V₄Ga₂CN (P3̄m1, no. 164) was studied in r2SCAN meta-GGA, where its density equals 6.588 g/cm^3, its ⟨dNN⟩ equals 2.171 Å, its lattice parameter along the a axis equals 2.903 Å, its cell parameter along the c axis equals 12.75 Å and its avg. NN distance at the V site (3 neighbors) equals 2.001 Å.

Within GW (G0W0@r2SCAN), YBiO₄ (C2/c, no. 15) is found to have a calculated direct gap Eg^dir of 2.47 eV, a VBM quasiparticle weight Z of 0.72, a quasiparticle renormalization factor Z at the CBM of 0.78, a calculated band-gap energy (incl. SOC) of 2.40 eV and a calculated Eg^dir (with SOC) of 2.50 eV.

Sc₃CuSn₃ (C2/m, no. 12) was studied in r2SCAN meta-GGA, where its electric field gradient Vzz at Cu equals 1.21 ×10²¹ V/m², its EFG asymmetry (Cu) equals 0.40, its magnitude of CQ(Cu) equals 6.45 MHz and its highest ν_NQR(Cu) equals 3.31 MHz.

Ca₂Pd₃ZnSn₄ (P4̄m2, no. 115) was studied in r2SCAN meta-GGA, where its ωp equals 5.28 eV, its vF,rms equals 7.56 ×10⁵ m/s, its resistivity–mean free path product (ρλ) equals 13.8 ×10⁻¹⁶ Ω m², its minimum plasma frequency equals 4.55 eV, its highest plasma frequency ωp in any direction equals 5.61 eV and its product of bulk resistivity and mean free path (ρ0λ) along the optimal axis equals 11.8 ×10⁻¹⁶ Ω m².

Cs2HgCdF6 (Fm-3m) was studied in GGA-PBEsol, where its density equals 6.24 g/cm^3.

Cu2GaBSe4 (I-4) was studied in PBEsol, with the gap widened to HSE06's, where its high-frequency dielectric constant with the band gap corrected to the HSE06 value equals 8.2 and its static dielectric constant with the band gap corrected to the HSE06 value equals 10.1.

Within r2SCAN meta-GGA, CrRuRh₂ (I4/mmm, no. 139) is found to have a formation enthalpy of -0.07 eV atom⁻¹.

KBaUBr₆ (P3̄1c, no. 163) was studied in r2SCAN+U, where its mean atoms-in-molecules (AIM) charge on K equals 0.87 e, its mean atoms-in-molecules (AIM) charge on Ba equals 1.58 e, its mean atoms-in-molecules (AIM) charge on U equals 2.03 e and its mean atoms-in-molecules (AIM) charge on Br equals -0.75 e.

Rb₂AcPuS₄ (P2/m, no. 10) was studied in r2SCAN+rVV10, where its electron effective mass equals 7.30 mₑ.

Within r2SCAN meta-GGA, Ba3Te2O9 (R-3c) (at 300 K) is found to have a single-grain lattice thermal conductivity κl (a axis, 100 nm grain) of 0.82 W m-1 K-1, a b-axis κph within one 100 nm crystallite of 0.82 W m-1 K-1 and a κL ∥ c (within one 100 nm grain) of 1.3 W m-1 K-1.

Ca2Ag3Au2 (C2/m) was studied in r2SCAN meta-GGA, where its electric field gradient Vzz at Ca equals -1.03 ×10²¹ V/m², its EFG asymmetry (Ca) equals 0.87, its magnitude of CQ(Ca) equals 1.01 MHz and its highest ν_NQR(Ca) equals 0.200 MHz.

Cu₃Si₂ (R3̄m, no. 166) was studied in r2SCAN meta-GGA, where its reflectivity (450 nm) equals 70 %, its reflectivity (550 nm) equals 70 %, its reflectivity (633 nm) equals 67 % and its reflectivity (650 nm) equals 67 %.